Co2GeSi (P21/m) / DFT-LDA / total spin moment: 0.08 μB/formula unit
Ag2HgSI2 (#36) / HSE06+D3 / magnetic moment per formula unit: 0.00 μB
Ti6IrSn2 (#189) / r2SCAN meta-GGA / total magnetic moment: 0.00 μB/formula unit
Pd3NiCu2 (#123) / LDA (VWN) / magnetic moment: 1.25 μB per formula unit